## ordered In₀.₅Al₀.₅O [R3̄m, #166]
Boltzmann equation in r2SCAN+rVV10 results
remark: without scattering by electrons; metallic, and in good metals electrons carry most of the heat; the lattice part leaves out scattering by electrons, so may be too high
max/min LTC anisotropy at room temperature (DFT-r2SCAN + BTE): 1.75
lattice contribution to the thermal conductivity along the least conducting axis at room temperature, calculated by solving the BTE with the r²SCAN functional: 26.55 W/m-K
average lattice thermal conductivity at room temperature (r2SCAN+rVV10): 39.82 W/m-K

## Cu3AsTe4 [I-42m]
Boltzmann equation in r2SCAN results
remark: without scattering by electrons; metallic, and in good metals electrons carry most of the heat; the lattice part leaves out scattering by electrons, so may be too high
max/min LTC anisotropy at room temperature (DFT-r2SCAN + BTE): 1.26
lattice contribution to the thermal conductivity along the least conducting axis at room temperature, calculated by solving the BTE with the r²SCAN functional: 5.20 W/m-K
isotropic average of the lattice thermal conductivity tensor at room temperature (Boltzmann transport, r2SCAN meta-GGA): 6.10 W/m-K
observed: Cu3AsTe4 (phase not stated): thermal conductivity = 5.9 W/(m K) (300 K)

## AlBCu₂Se₄ [I4̄, #82]
Boltzmann equation in r2SCAN+rVV10 results
max/min LTC anisotropy at room temperature (DFT-r2SCAN + BTE): 1.07
lattice contribution to the thermal conductivity along the least conducting axis at room temperature, calculated by solving the BTE with the r²SCAN functional: 5.44 W/m-K
mean phonon Γ/ω (r2SCAN+vdW, 300 K): 1.7 %
isotropic average of the lattice thermal conductivity tensor at room temperature (Boltzmann transport, r2SCAN meta-GGA): 5.56 W/m-K

## Ga₈Ge₁₅Sr₄ [I4̄2m, #121]
Boltzmann equation in r2SCAN+rVV10 results
max/min LTC anisotropy at room temperature (DFT-r2SCAN + BTE): 1.10
lattice contribution to the thermal conductivity along the least conducting axis at room temperature, calculated by solving the BTE with the r²SCAN functional: 1.10 W/m-K
mean phonon Γ/ω (r2SCAN+vdW, 300 K): 1.9 %
isotropic average of the lattice thermal conductivity tensor at room temperature (Boltzmann transport, r2SCAN meta-GGA): 1.14 W/m-K
observed: Ga8Ge15Sr4 (type I clathrate, Pm-3n): thermal conductivity = 0.9 W/(m K) (298 K)

## NNb₃Si [Cmcm, #63]
Boltzmann equation in r2SCAN results
remark: without scattering by electrons; metallic, and in good metals electrons carry most of the heat; the lattice part leaves out scattering by electrons, so may be too high
max/min LTC anisotropy at room temperature (DFT-r2SCAN + BTE): 1.88
lattice contribution to the thermal conductivity along the least conducting axis at room temperature, calculated by solving the BTE with the r²SCAN functional: 12.65 W/m-K
isotropic average of the lattice thermal conductivity tensor at room temperature (Boltzmann transport, r2SCAN meta-GGA): 19.63 W/m-K
average lattice thermal conductivity at room temperature for a grain size of 20 nm (r2SCAN): 5.72 W/m-K

## GeSiO4 [I-4]
Boltzmann equation in r2SCAN results
max/min LTC anisotropy at room temperature (DFT-r2SCAN + BTE): 1.47
lattice contribution to the thermal conductivity along the least conducting axis at room temperature, calculated by solving the BTE with the r²SCAN functional: 8.99 W/m-K
mean phonon Γ/ω (r2SCAN, 300 K): 1.7 %
isotropic average of the lattice thermal conductivity tensor at room temperature (Boltzmann transport, r2SCAN meta-GGA): 11.78 W/m-K

## GdS₃Sc [Pnma, #62]
Boltzmann equation in r2SCAN results
remark: without scattering by spins
max/min LTC anisotropy at room temperature (DFT-r2SCAN + BTE): 1.16
lattice contribution to the thermal conductivity along the least conducting axis at room temperature, calculated by solving the BTE with the r²SCAN functional: 2.02 W/m-K
avg. lattice thermal conductivity (LTC) at room temperature with the r2SCAN meta-GGA: 2.14 W/m-K